Computed values

Formula	Space group	Functional	Result
rock-salt NaBr	Fm-3m	PBE	cell volume V (Z = 4) 221.4 Å³; volume per atom 27.68 Å³
Cu	Fm-3m	PBE	cell volume V 47.91 Å³; number of atoms in the cell 4